Computed values

1. K2Te4O9 (P21/c): r2SCAN K 3p PDOS per atom integrated over occupied states 6.0, K 3p-band center vs. VBM (occupied states) -11.64 eV, Te 5s PDOS per atom integrated over occupied states 1.4, Te 5s-band center vs. VBM (occupied states) -8.15 eV, Te 5p PDOS per atom integrated over occupied states 1.9, Te 5p-band center vs. VBM (occupied states) -4.20 eV
2. Y4GeSeS2 (P2/m): r2SCAN Y 4d PDOS per atom integrated over occupied states 2.1, Ge 4s PDOS per atom integrated over occupied states 1.3, occupied Ge 4s band center relative to the Fermi level -8.63 eV, Ge 4p PDOS per atom integrated over occupied states 3.3, occupied Ge 4p band center relative to the Fermi level -2.10 eV, Se 4p PDOS per atom integrated over occupied states 4.6
3. Cd1 O10 P2 V2 (Fdd2): r²SCAN+U Cd 4d PDOS per atom integrated over occupied states 10, Cd 4d-band center vs. VBM (occupied states) -7.34 eV, V 3d PDOS per atom integrated over occupied states 2.9, V 3d-band center vs. VBM (occupied states) -3.17 eV, P 3p PDOS per atom integrated over occupied states 1.0, P 3p-band center vs. VBM (occupied states) -6.18 eV
4. ordered MgSe0.75S0.25 (Pm-3m): r2SCAN Se 4p PDOS per atom integrated over occupied states 5.4, Se 4p-band center vs. VBM (occupied states) -2.11 eV, S 3p PDOS per atom integrated over occupied states 5.4, S 3p-band center vs. VBM (occupied states) -1.98 eV
5. Ag3 O1 (P21/m): r2SCAN Ag 4d PDOS per atom integrated over occupied states 9.8, occupied Ag 4d band center relative to the Fermi level -3.87 eV, O 2p PDOS per atom integrated over occupied states 5.1, occupied O 2p band center relative to the Fermi level -3.15 eV
6. BaIn2ThCl8 (Pmmm): r²SCAN+rVV10 Th 5f PDOS per atom integrated over occupied states 0.6, Th 5f-band center vs. VBM (occupied states) -2.91 eV, Cl 3p PDOS per atom integrated over occupied states 5.5, Cl 3p-band center vs. VBM (occupied states) -3.05 eV
7. B2 K3 O6 Y1 (Pnnm): r2SCAN O 2p PDOS per atom integrated over occupied states 5.0, O 2p-band center vs. VBM (occupied states) -2.54 eV
8. ZnTiN2 (I-42d): r2SCAN Zn 3d PDOS per atom integrated over occupied states 9.9, Zn 3d-band center vs. VBM (occupied states) -5.33 eV, Ti 3d PDOS per atom integrated over occupied states 2.2, Ti 3d-band center vs. VBM (occupied states) -2.26 eV, N 2p PDOS per atom integrated over occupied states 4.4, N 2p-band center vs. VBM (occupied states) -2.15 eV
9. O15 Sr5 Ta4 (P-3m1): r2SCAN Ta 5d PDOS per atom integrated over occupied states 2.4, Ta 5d-band center vs. VBM (occupied states) -3.61 eV, O 2p PDOS per atom integrated over occupied states 5.0, O 2p-band center vs. VBM (occupied states) -2.18 eV
10. Au1 In1 Rh2 Sc4 (R-3m): r2SCAN Sc 3d PDOS per atom integrated over occupied states 1.8, occupied Sc 3d band center relative to the Fermi level -2.25 eV, Rh 4d PDOS per atom integrated over occupied states 8.4, occupied Rh 4d band center relative to the Fermi level -2.47 eV, Au 5d PDOS per atom integrated over occupied states 9.5, occupied Au 5d band center relative to the Fermi level -5.51 eV
11. Al1 Rh9 V2 (P4/mmm): r2SCAN V 3d PDOS per atom integrated over occupied states 3.7, occupied V 3d band center relative to the Fermi level -2.34 eV, Rh 4d PDOS per atom integrated over occupied states 8.2, occupied Rh 4d band center relative to the Fermi level -3.00 eV, Al 3p PDOS per atom integrated over occupied states 2.1, occupied Al 3p band center relative to the Fermi level -3.91 eV
12. L12 ZrIr3 (Pm-3m): r2SCAN Zr 4d PDOS per atom integrated over occupied states 3.1, occupied Zr 4d band center relative to the Fermi level -3.21 eV, Ir 5d PDOS per atom integrated over occupied states 7.9, occupied Ir 5d band center relative to the Fermi level -3.00 eV
13. Ag1 Ba6 Pt2 Rh1 (R3): r2SCAN Ag 4d PDOS per atom integrated over occupied states 9.9, occupied Ag 4d band center relative to the Fermi level -4.94 eV
14. K2PuI4Br2 (C2/m): r²SCAN+U K 3p PDOS per atom integrated over occupied states 6.0, K 3p-band center vs. VBM (occupied states) -13.09 eV, Pu 6d PDOS per atom integrated over occupied states 2.4, Pu 5f PDOS per atom integrated over occupied states 5.0, Pu 5f-band center vs. VBM (occupied states) -2.01 eV, I 5p PDOS per atom integrated over occupied states 5.3
15. Ba1 Ni2 Sn2 (P4/nmm): r2SCAN Sn 5p PDOS per atom integrated over occupied states 3.2, occupied Sn 5p band center relative to the Fermi level -2.57 eV
16. Pd1 Ru1 V1 (Cmc21): r2SCAN V 3d PDOS per atom integrated over occupied states 3.7, occupied V 3d band center relative to the Fermi level -2.51 eV, Ru 4d PDOS per atom integrated over occupied states 7.3, occupied Ru 4d band center relative to the Fermi level -2.99 eV, Pd 4d PDOS per atom integrated over occupied states 9.2, occupied Pd 4d band center relative to the Fermi level -3.48 eV